Computed values

We ran r2SCAN+rVV10 on AgIn3Sb2Te2 in P-4m2 and found that its volume of the conventional unit cell (Z = 1) is 272.6 Å³ and its volume per atom is 34.08 Å³. When cubic CsPbCl3 in Pm-3m is calculated with r2SCAN0, the volume of the conventional unit cell is 182.3 Å³ and the number of atoms in the cell is 5. We ran r2SCAN+rVV10 on trigonal Rb2PbCl6 (rubidium hexachloroplumbate(IV)) in P-3m1, trigonal and found that its volume of the conventional unit cell (Z = 1) is 257.9 Å³. When cubic BaSnO3 in Pm-3m is calculated with r2SCAN, the volume of the conventional unit cell (Z = 1) is 70.73 Å³. When Heusler SnVNi2 is calculated with RPBE, the volume of the conventional unit cell is 229.0 Å³ and the number of formula units Z is 4. When L12 Cu3Pt is calculated with LDA, the volume of the conventional unit cell (Z = 1) is 48.07 Å³. We ran PBEsol on MgZn5Se6 in R3 and found that its volume of the conventional unit cell (hexagonal axes) is 825.3 Å³, its number of atoms in the cell is 36 and its volume per atom is 22.92 Å³. When orthorhombic Co2Na2O5 in Ccc2, orthorhombic is calculated with r2SCAN, the volume of the conventional unit cell (36 atoms) is 573.1 Å³.